Calculated properties

VSiTe [P4/nmm]
functional: r2SCAN+SOC
MCA constant: 0.59 MJ/m³

Hf3VRu4 [P4/mmm]
functional: r2SCAN+SOC
MCA constant: 0.067 MJ/m³
magnetocrystalline energy: 0.054 meV per magnetic atom

GaCrF₆ [R-3]
functional: r2SCAN+SOC
MCA constant: -0.022 MJ/m³
magnetocrystalline energy: -0.013 meV per magnetic atom
spin-only saturation magnetization μ₀M_s: 0.38 T

MnAu₂Zn₅ [I4/mmm]
functional: r2SCAN+SOC
MCA constant: 0.32 MJ/m³
magnetocrystalline energy: 0.24 meV per magnetic atom

Sc₃TiCo₈ [R3m]
functional: r2SCAN+SOC
MCA constant: -0.061 MJ/m³
magnetocrystalline energy: -0.0068 meV per magnetic atom
spin-only saturation magnetization μ₀M_s: 0.59 T

Ti₆Fe₅Co [Cmmm]
functional: r2SCAN+SOC
MCA constant: 0.0055 MJ/m³
magnetocrystalline energy: 0.0013 meV per magnetic atom
spin-only saturation magnetization μ₀M_s: 0.08 T

V₈MoCr₂ [C2/m]
functional: r2SCAN+SOC
MCA constant: 0.029 MJ/m³
magnetocrystalline energy: 0.0044 meV per magnetic atom

MnGe₂Te₂F₂ [P-4m2]
functional: r2SCAN+SOC
MCA constant: -0.48 MJ/m³
magnetocrystalline energy: -0.44 meV per magnetic atom